Computed values

hexagonal Y₅CuPb₃ (P6₃/mcm, #193)
functional: r2SCAN
lowest intraband plasma frequency over all polarization directions: 1.56 eV
maximum plasma frequency over all directions: 2.98 eV
Drude plasma frequency for E ∥ a: 1.56 eV
b-axis plasma frequency: 1.56 eV
plasma frequency along the c axis: 2.98 eV
Fermi velocity (RMS average): 2.77 10⁵ m/s